Simulation summary

At the r²SCAN level, Mg3Si2GeP6 in C2, No. 5 shows an average Mg-site bond length (4 nearest neighbors) of 2.499 Å.